DFT results

Calculations on NaBi$_2$FeO$_6$ [R3] with r2SCAN+U yield a highest magnetic moment on any atom of 3.97 μB, a J$_s$ of 0.00 T and an energy of the lowest non-ferromagnetic order relative to the ferromagnetic state of -3 meV per magnetic atom.
Calculations on Heusler Co$_2$HfAl with r2SCAN yield a volume per atom of 13.7 Å³/atom.